Hg2BrCl [I4mm] was studied in r2SCAN+rVV10, where its D_calc equals 7.55 g/cm³, its E_hull (compound itself excluded from the hull) equals 3 meV atom⁻¹ and its cohesive energy (E_coh) equals 1.68 eV per atom. Within r2SCAN, Na2CdSiO4 [Pmn21] is found to have a D_calc of 3.83 g/cm³, an E_hull (compound itself excluded from the hull) of 16 meV atom⁻¹ and a cohesive energy (E_coh) of 4.62 eV per atom. Within r2SCAN, monoclinic Mn2Sc7S10 [No. 12] is found to have a D_calc of 3.54 g/cm³, an E_hull (compound itself excluded from the hull) of 44 meV atom⁻¹, a cohesive energy (E_coh) of 5.32 eV per atom and a DOS at E_F of 0.38 per eV per atom. Within rev-vdW-DF2, Ra3Au2O4Br2 [I4/mmm] is found to have a D_calc of 8.92 g/cm³, an E_hull (compound itself excluded from the hull) of 57 meV atom⁻¹ and a DOS at E_F of 0.10 per eV per atom. Dion–Jacobson CsCa2Nb3O10 [No. 123] was studied in r2SCAN, where its D_calc equals 4.63 g/cm³ and its cohesive energy (E_coh) equals 6.31 eV per atom. monoclinic CdGeO3 [No. 14] was studied in r2SCAN, where its D_calc equals 5.23 g/cm³, its E_hull (compound itself excluded from the hull) equals 97 meV atom⁻¹ and its cohesive energy (E_coh) equals 4.24 eV per atom. Experiment gives CdGeO3 (diopside type, C2/c) a density of 5.7 g/cm³ (direct density measurement). Within r2SCAN, tetragonal SrRhSn [No. 129] is found to have a D_calc of 6.62 g/cm³, a cohesive energy (E_coh) of 4.18 eV per atom and a DOS at E_F of 0.73 per eV per atom. MgHfF6 [Fm-3m] was studied in r2SCAN+rVV10, where its D_calc equals 4.22 g/cm³, its E_hull (compound itself excluded from the hull) equals 20 meV atom⁻¹ and its cohesive energy (E_coh) equals 5.73 eV per atom. BaIrIn2 [Cmcm] was studied in r2SCAN, where its D_calc equals 8.81 g/cm³, its E_hull (compound itself excluded from the hull) equals -12 meV atom⁻¹, its cohesive energy (E_coh) equals 3.99 eV per atom and its DOS at E_F equals 0.48 per eV per atom. trigonal K2ThP2 [No. 164] was studied in r2SCAN+rVV10, where its D_calc equals 4.21 g/cm³, its E_hull (compound itself excluded from the hull) equals 61 meV atom⁻¹ and its cohesive energy (E_coh) equals 3.96 eV per atom. Within r2SCAN, tetragonal HfGeTe [No. 129] is found to have a D_calc of 8.83 g/cm³, an E_hull (compound itself excluded from the hull) of -23 meV atom⁻¹, a cohesive energy (E_coh) of 4.93 eV per atom and a DOS at E_F of 0.20 per eV per atom. In experiments on it, the density is 9.88 g/cm³ (tetragonal, X-ray density). hexagonal Re2Be3Si [No. 194] was studied in r2SCAN, where its D_calc equals 11.36 g/cm³, its cohesive energy (E_coh) equals 5.44 eV per atom and its DOS at E_F equals 0.455 per eV per atom. Within r2SCAN+rVV10, Cs2P4S11 [C2] is found to have a D_calc of 2.75 g/cm³, an E_hull (compound itself excluded from the hull) of 15 meV atom⁻¹ and a cohesive energy (E_coh) of 3.49 eV per atom. Within r2SCAN, tetragonal Cu2CdO4 [No. 141] is found to have a D_calc of 5.88 g/cm³, an E_hull (compound itself excluded from the hull) of 76 meV atom⁻¹ and a cohesive energy (E_coh) of 3.68 eV per atom. Within r2SCAN+rVV10, tetragonal LuTaC2 [No. 123] is found to have a D_calc of 12.96 g/cm³, a cohesive energy (E_coh) of 7.76 eV per atom and a DOS at E_F of 0.165 per eV per atom. Within r2SCAN+rVV10, orthorhombic CsAg2PS4 [No. 23] is found to have a D_calc of 4.19 g/cm³, an E_hull (compound itself excluded from the hull) of 13 meV atom⁻¹ and a cohesive energy (E_coh) of 3.45 eV per atom. orthorhombic MnSnAs2 [No. 33] was studied in PBEsol, where its D_calc equals 5.36 g/cm³. tetragonal Ni2MnAl [No. 139] was studied in r2SCAN, where its D_calc equals 6.90 g/cm³, its E_hull (compound itself excluded from the hull) equals -21 meV atom⁻¹, its cohesive energy (E_coh) equals 4.54 eV per atom and its DOS at E_F equals 0.42 per eV per atom. Within r2SCAN, tetragonal LaRh2B [No. 129] (treated as non-magnetic) is found to have a D_calc of 8.52 g/cm³, a cohesive energy (E_coh) of 5.91 eV per atom and a DOS at E_F of 0.20 per eV per atom. hexagonal Bi2O3 [No. 186] was studied in PBE, where its D_calc equals 9.77 g/cm³, its E_hull (compound itself excluded from the hull) equals 61 meV atom⁻¹ and its cohesive energy (E_coh) equals 4.02 eV per atom. When Bi2O3 (monoclinic, P21/c) is measured, the cohesive energy is 3.573 eV per atom (0 K). When Bi2O3 (α (bismite), P21/c) is measured, the density is 9.371 g/cm³ (298 K, X-ray density). rhombohedral Gd3Ir7B2 [No. 166] was studied in r2SCAN, where its D_calc equals 16.06 g/cm³, its E_hull (compound itself excluded from the hull) equals 31 meV atom⁻¹, its cohesive energy (E_coh) equals 6.96 eV per atom and its DOS at E_F equals 0.81 per eV per atom. tetragonal NiMnTe [No. 129] was studied in r2SCAN, where its D_calc equals 7.56 g/cm³, its E_hull (compound itself excluded from the hull) equals 181 meV atom⁻¹ and its cohesive energy (E_coh) equals 3.60 eV per atom. Within r2SCAN, rhombohedral GdNb4C5 [No. 166] is found to have a D_calc of 8.10 g/cm³, an E_hull (compound itself excluded from the hull) of 34 meV atom⁻¹, a cohesive energy (E_coh) of 7.35 eV per atom and a DOS at E_F of 0.30 per eV per atom. Within r2SCAN+U, CrNbV2O8 [Cm] is found to have a D_calc of 4.97 g/cm³.